{"compound": "MnCoGe", "space_group": "P-62m", "system": "(10-10) surface, 21.0 Å film", "method": "DFT-PBEsol", "surface formation energy [J m-2]": 2.24}